Calculated properties

## Mn2Nb Laves phase, (0001) facet, half a layer of Mn termination above Nb
r2SCAN meta-GGA results
Mn surface-atom displacement along the outward normal, referenced to the slab center: 0.05 Å

## Ba3Sb4O in No. 14, (001) facet, Ba termination above Ba and Sb
r²SCAN+rVV10 results
Ba surface-atom displacement along the outward normal, referenced to the slab center: -0.15 Å

## SnBa2F8 in No. 12, (20-1) facet, F termination above F and Ba
r2SCAN meta-GGA results
F surface-atom displacement along the outward normal, referenced to the slab center: 0.07 Å

## Ta2La3N5Se2 in No. 139, (110) facet, half a layer of N termination above La3Ta2NSe2
r2SCAN meta-GGA results
N surface-atom displacement along the outward normal, referenced to the slab center: -0.52 Å

## Al13Ba7 in No. 164, (0001) facet, half a layer of Ba termination above Al
r2SCAN meta-GGA results
Ba surface-atom displacement along the outward normal, referenced to the slab center: -0.73 Å

## ZrBiBa2O6 in No. 2, (021) facet, O termination above O and O
r2SCAN meta-GGA results
O surface-atom displacement along the outward normal, referenced to the slab center: -0.29 Å

## ZnBa2TeO6 in No. 166, (10-11) facet, half a layer of Te termination above ZnO2
r2SCAN meta-GGA results
Te surface-atom displacement along the outward normal, referenced to the slab center: 0.46 Å

## ZrBaSi2O7 in No. 14, (100) facet, O termination above O and Si
r2SCAN meta-GGA results
O surface-atom displacement along the outward normal, referenced to the slab center: -0.11 Å

## ordered Mg0.5Cd0.5S in No. 115, (001) facet, half a layer of Cd termination above S
r2SCAN meta-GGA results
Cd surface-atom displacement along the outward normal, referenced to the slab center: -1.16 Å

## copper(II) orthoarsenate in No. 2, (011) facet, Cu termination above O
r2SCAN meta-GGA results
Cu surface-atom displacement along the outward normal, referenced to the slab center: -0.84 Å

## Cr2NiAg2S6 in No. 12, (100) facet, S termination above 2 S
r2SCAN meta-GGA results
S surface-atom displacement along the outward normal, referenced to the slab center: 0.07 Å

## Zr6O in No. 162, (0001) facet, half a layer of O termination above 3 Zr
r2SCAN meta-GGA results
O surface-atom displacement along the outward normal, referenced to the slab center: -0.37 Å

## antiperovskite BiSr3N, (210) facet, half a layer of SrBi termination above Sr2N
r²SCAN+rVV10 results
Sr surface-atom displacement along the outward normal, referenced to the slab center: -0.29 Å
Bi surface-atom displacement along the outward normal, referenced to the slab center: -0.22 Å

## antiperovskite SnY3C, (110) facet, half a layer of Y termination above YSnC
r2SCAN meta-GGA results
Y surface-atom displacement along the outward normal, referenced to the slab center: -0.31 Å

## ZnCaSbF in No. 129, (101) facet, Ca termination above ZnF
r2SCAN meta-GGA results
Ca surface-atom displacement along the outward normal, referenced to the slab center: -0.47 Å

## CsSmZnTe3 in Cmcm, (010) surface, ending in Cs over 2 Te
r²SCAN+rVV10 results
Cs surface-atom displacement along the outward normal, referenced to the slab center: -0.46 Å

## cubic CuLaO3, (221) facet, half a layer of CuO2 termination above LaO
r2SCAN meta-GGA results
Cu surface-atom displacement along the outward normal, referenced to the slab center: -0.39 Å
O surface-atom displacement along the outward normal, referenced to the slab center: -0.31 Å

## ZnCuPt2 in No. 139, (001) facet, half a layer of CuZn termination above 2 Pt
r2SCAN meta-GGA results
Cu surface-atom displacement along the outward normal, referenced to the slab center: -0.25 Å
Zn surface-atom displacement along the outward normal, referenced to the slab center: -0.30 Å

## neptunium(III) iodide in No. 63, (001) facet, I termination above NpI, I and I
r²SCAN+rVV10 results
I surface-atom displacement along the outward normal, referenced to the slab center: 0.07 Å

## Rb2Mo3O12Se in No. 173, (10-10) facet, O (out of MoO4) termination above half a layer of Se, O, MoO3 (out of MoO4) and MoO2
r2SCAN meta-GGA results
O surface-atom displacement along the outward normal, referenced to the slab center: -0.09 Å

## AlY5 in No. 123, (101) facet, Y termination above Y and YAl
r2SCAN meta-GGA results
Y surface-atom displacement along the outward normal, referenced to the slab center: -0.21 Å

## nickel in No. 194, (10-10) facet, Ni termination above 2 Ni
r2SCAN meta-GGA results
Ni surface-atom displacement along the outward normal, referenced to the slab center: -0.14 Å

## Cs2Cr(SO4)2·6H2O in P21/c, (010) surface, ending in O over H
r²SCAN+U results
O surface-atom displacement along the outward normal, referenced to the slab center: 0.01 Å

## zinc selenite in No. 61, (010) facet, O termination above Se
r2SCAN meta-GGA results
O surface-atom displacement along the outward normal, referenced to the slab center: -1.19 Å

## CoCaSrF7 in No. 62, (100) facet, F termination above CaF4
r²SCAN+U results
F surface-atom displacement along the outward normal, referenced to the slab center: -0.13 Å

## In4AuS3 in No. 59, (001) facet, 2 S termination above 2 In
r²SCAN+rVV10 results
S surface-atom displacement along the outward normal, referenced to the slab center: 0.11 Å

## Ni2Co5 in No. 12, (100) facet, half a layer of Co termination above Ni, Co and Co
r2SCAN meta-GGA results
Co surface-atom displacement along the outward normal, referenced to the slab center: -0.18 Å

## perovskite-type Rh3LuB, (110) facet, half a layer of Rh termination above LuRhB
r2SCAN meta-GGA results
Rh surface-atom displacement along the outward normal, referenced to the slab center: -0.20 Å

## manganese mononitride in No. 216, (110) facet, MnN termination above MnN
r2SCAN meta-GGA results
Mn surface-atom displacement along the outward normal, referenced to the slab center: -0.20 Å
N surface-atom displacement along the outward normal, referenced to the slab center: 0.02 Å

## Ge5AsTe4 in No. 139, (103) facet, half a layer of Ge termination above Te and Ge
r²SCAN+rVV10 results
Ge surface-atom displacement along the outward normal, referenced to the slab center: -0.56 Å

## AlPt3 in No. 221, (100) facet, half a layer of Pt termination above PtAl
r2SCAN meta-GGA results
Pt surface-atom displacement along the outward normal, referenced to the slab center: -0.34 Å

## boron trisulfide in No. 14, (102) facet, B2S3 termination above B2S3
r²SCAN+rVV10 results
S surface-atom displacement along the outward normal, referenced to the slab center: 0.03 Å
B surface-atom displacement along the outward normal, referenced to the slab center: 0.02 Å